According to r2SCAN+U, SrMnS₂O₈ (space group R3̄, No. 148) has a total magnetic moment per atom of 0.42 μB/atom.